At the DFT (r2SCAN) level, Ti4TaC5 [I4/m] shows a phonon entropy at 50 K of 3 J/(mol K), a phonon entropy at 100 K of 22 J/(mol K), a phonon entropy at 200 K of 80 J/(mol K), a phonon entropy at 298 K of 140 J/(mol K), a phonon entropy at 600 K of 281 J/(mol K) and a phonon entropy at 1000 K of 401 J/(mol K).
According to DFT (r2SCAN), nitratine (sodium nitrate) (NaNO3) [R-3c] has a phonon entropy at 50 K of 11.0 J/(mol K), a phonon entropy at 100 K of 36.5 J/(mol K), a phonon entropy at 200 K of 78.0 J/(mol K), a phonon entropy at 298 K of 108.5 J/(mol K), a phonon entropy at 600 K of 174.0 J/(mol K) and a phonon entropy at 1000 K of 230.5 J/(mol K). In experiments on it, the standard entropy is 27.85 cal/(mol K) (soda niter, 298.15 K).
According to DFT (r2SCAN), Sr3WO6 (tristrontium tungstate) [P21/c] has a phonon entropy at 50 K of 23 J/(mol K), a phonon entropy at 100 K of 75 J/(mol K), a phonon entropy at 200 K of 170 J/(mol K), a phonon entropy at 298 K of 245 J/(mol K), a phonon entropy at 600 K of 400 J/(mol K) and a phonon entropy at 1000 K of 523 J/(mol K).
At the r2SCAN+rVV10 level, KDyS2 [R-3m] shows a phonon entropy at 50 K of 12.8 J/(mol K), a phonon entropy at 100 K of 43.2 J/(mol K), a phonon entropy at 200 K of 95.6 J/(mol K), a phonon entropy at 298 K of 131.6 J/(mol K), a phonon entropy at 600 K of 198.8 J/(mol K) and a phonon entropy at 1000 K of 249.2 J/(mol K).
According to DFT (r2SCAN), MgB2C2 [Pnnm] has a phonon entropy at 50 K of 1.0 J/(mol K), a phonon entropy at 100 K of 5.5 J/(mol K), a phonon entropy at 200 K of 23.5 J/(mol K), a phonon entropy at 298 K of 43.5 J/(mol K), a phonon entropy at 600 K of 100.5 J/(mol K) and a phonon entropy at 1000 K of 155.5 J/(mol K).
According to DFT (r2SCAN), BaIn2(P2O7)2 [C2/c] has a phonon entropy at 50 K of 36 J/(mol K), a phonon entropy at 100 K of 113 J/(mol K), a phonon entropy at 200 K of 260 J/(mol K), a phonon entropy at 298 K of 382 J/(mol K), a phonon entropy at 600 K of 664 J/(mol K) and a phonon entropy at 1000 K of 905 J/(mol K).
According to DFT (r2SCAN), CsCl-type MgRh has a phonon entropy at 50 K of 5.0 J/(mol K), a phonon entropy at 100 K of 17.8 J/(mol K), a phonon entropy at 200 K of 41.6 J/(mol K), a phonon entropy at 298 K of 58.8 J/(mol K), a phonon entropy at 600 K of 92.0 J/(mol K) and a phonon entropy at 1000 K of 117.2 J/(mol K).
According to DFT (r2SCAN), Zr2FePtBi2 [I-42d] has a phonon entropy at 50 K of 24.6 J/(mol K), a phonon entropy at 100 K of 78.0 J/(mol K), a phonon entropy at 200 K of 162.0 J/(mol K), a phonon entropy at 298 K of 217.8 J/(mol K), a phonon entropy at 600 K of 319.2 J/(mol K) and a phonon entropy at 1000 K of 395.4 J/(mol K).
At the r2SCAN+rVV10 level, In4SnSe8 [R3m] shows a phonon entropy at 50 K of 84 J/(mol K), a phonon entropy at 100 K of 213 J/(mol K), a phonon entropy at 200 K of 403 J/(mol K), a phonon entropy at 298 K of 524 J/(mol K), a phonon entropy at 600 K of 746 J/(mol K) and a phonon entropy at 1000 K of 911 J/(mol K).
According to r2SCAN+U+rVV10, TiOCl (titanium(III) oxychloride) [Pmmn] has a phonon entropy at 50 K of 5.1 J/(mol K), a phonon entropy at 100 K of 18.0 J/(mol K), a phonon entropy at 200 K of 45.6 J/(mol K), a phonon entropy at 298 K of 68.4 J/(mol K), a phonon entropy at 600 K of 115.2 J/(mol K) and a phonon entropy at 1000 K of 152.4 J/(mol K). In experiments on it, the standard entropy is 73.2 J/(mol K) (FeOCl type, 298 K).
According to DFT (r2SCAN), orthorhombic nickel diselenide (NiSe2) has a phonon entropy at 50 K of 8.1 J/(mol K), a phonon entropy at 100 K of 32.1 J/(mol K), a phonon entropy at 200 K of 72.9 J/(mol K), a phonon entropy at 298 K of 100.5 J/(mol K), a phonon entropy at 600 K of 151.5 J/(mol K) and a phonon entropy at 1000 K of 189.3 J/(mol K). Experiment gives NiSe2 (Pa-3) a standard entropy of 24.74 cal/(mol K) (298 K).
According to r2SCAN+U+rVV10, FeF4 (iron tetrafluoride) [P21/c] has a phonon entropy at 50 K of 9.5 J/(mol K), a phonon entropy at 100 K of 32.0 J/(mol K), a phonon entropy at 200 K of 77.5 J/(mol K), a phonon entropy at 298 K of 114.5 J/(mol K), a phonon entropy at 600 K of 191.5 J/(mol K) and a phonon entropy at 1000 K of 252.5 J/(mol K).
According to r2SCAN+rVV10, BaIn2Te4 [Cccm] has a phonon entropy at 50 K of 72.8 J/(mol K), a phonon entropy at 100 K of 158.2 J/(mol K), a phonon entropy at 200 K of 267.4 J/(mol K), a phonon entropy at 298 K of 334.6 J/(mol K), a phonon entropy at 600 K of 455.0 J/(mol K) and a phonon entropy at 1000 K of 543.9 J/(mol K).
According to r2SCAN+rVV10, MgSnTe2 [P3m1] has a phonon entropy at 50 K of 36.4 J/(mol K), a phonon entropy at 100 K of 80.8 J/(mol K), a phonon entropy at 200 K of 140.0 J/(mol K), a phonon entropy at 298 K of 177.6 J/(mol K), a phonon entropy at 600 K of 246.0 J/(mol K) and a phonon entropy at 1000 K of 296.4 J/(mol K).
According to r2SCAN+rVV10, Ga2AlAsTe3 [Cm] has a phonon entropy at 50 K of 42.7 J/(mol K), a phonon entropy at 100 K of 105.7 J/(mol K), a phonon entropy at 200 K of 200.2 J/(mol K), a phonon entropy at 298 K of 263.9 J/(mol K), a phonon entropy at 600 K of 381.5 J/(mol K) and a phonon entropy at 1000 K of 470.4 J/(mol K).
According to r2SCAN+U, GdMnO3 (gadolinium manganite) [Pnma] has a phonon entropy at 50 K of 6.5 J/(mol K), a phonon entropy at 100 K of 25.0 J/(mol K), a phonon entropy at 200 K of 66.5 J/(mol K), a phonon entropy at 298 K of 102.5 J/(mol K), a phonon entropy at 600 K of 179.0 J/(mol K) and a phonon entropy at 1000 K of 240.5 J/(mol K).
At the DFT (r2SCAN) level, BaNbSbO6 [P-31c] shows a phonon entropy at 50 K of 23.4 J/(mol K), a phonon entropy at 100 K of 62.1 J/(mol K), a phonon entropy at 200 K of 135.0 J/(mol K), a phonon entropy at 298 K of 197.1 J/(mol K), a phonon entropy at 600 K of 331.2 J/(mol K) and a phonon entropy at 1000 K of 440.1 J/(mol K).
At the DFT (r2SCAN) level, Gd3Cu3Sb4 [I-43d] shows a phonon entropy at 50 K of 51 J/(mol K), a phonon entropy at 100 K of 156 J/(mol K), a phonon entropy at 200 K of 305 J/(mol K), a phonon entropy at 298 K of 400 J/(mol K), a phonon entropy at 600 K of 572 J/(mol K) and a phonon entropy at 1000 K of 698 J/(mol K).
At the r2SCAN+rVV10 level, CsCuS [Cmcm] shows a phonon entropy at 50 K of 29.4 J/(mol K), a phonon entropy at 100 K of 61.8 J/(mol K), a phonon entropy at 200 K of 103.8 J/(mol K), a phonon entropy at 298 K of 131.4 J/(mol K), a phonon entropy at 600 K of 181.8 J/(mol K) and a phonon entropy at 1000 K of 219.9 J/(mol K).
At the DFT (r2SCAN) level, Sr2PbO4 [Pbam] shows a phonon entropy at 50 K of 14.0 J/(mol K), a phonon entropy at 100 K of 49.7 J/(mol K), a phonon entropy at 200 K of 119.7 J/(mol K), a phonon entropy at 298 K of 175.7 J/(mol K), a phonon entropy at 600 K of 287.7 J/(mol K) and a phonon entropy at 1000 K of 374.5 J/(mol K).
At the r2SCAN+rVV10 level, ZnInAsSe [R3m] shows a phonon entropy at 50 K of 24.4 J/(mol K), a phonon entropy at 100 K of 60.4 J/(mol K), a phonon entropy at 200 K of 116.0 J/(mol K), a phonon entropy at 298 K of 152.8 J/(mol K), a phonon entropy at 600 K of 220.8 J/(mol K) and a phonon entropy at 1000 K of 271.2 J/(mol K).
At the DFT (r2SCAN) level, YPtIn [P-62m] shows a phonon entropy at 50 K of 18.6 J/(mol K), a phonon entropy at 100 K of 52.2 J/(mol K), a phonon entropy at 200 K of 97.8 J/(mol K), a phonon entropy at 298 K of 126.6 J/(mol K), a phonon entropy at 600 K of 178.2 J/(mol K) and a phonon entropy at 1000 K of 216.3 J/(mol K).
At the DFT (r2SCAN) level, α-bismuth tantalate (BiTaO4) shows a phonon entropy at 50 K of 15.0 J/(mol K), a phonon entropy at 100 K of 43.2 J/(mol K), a phonon entropy at 200 K of 96.6 J/(mol K), a phonon entropy at 298 K of 139.2 J/(mol K), a phonon entropy at 600 K of 230.4 J/(mol K) and a phonon entropy at 1000 K of 303.6 J/(mol K). In the lab, BiTaO4 (phase not stated) shows a standard entropy of 149.1 J/(mol K) (298.15 K, low-temperature heat capacity).
At the DFT (r2SCAN) level, KCrSnS4 [Pm] shows a phonon entropy at 50 K of 20.3 J/(mol K), a phonon entropy at 100 K of 62.3 J/(mol K), a phonon entropy at 200 K of 144.2 J/(mol K), a phonon entropy at 298 K of 204.4 J/(mol K), a phonon entropy at 600 K of 319.9 J/(mol K) and a phonon entropy at 1000 K of 408.1 J/(mol K).